Simulation summary

NbMo2 in Fmmm by DFT-PBEsol → volume of the unit cell (Z = 4) 191.5 Å³, volume per atom 15.96 Å³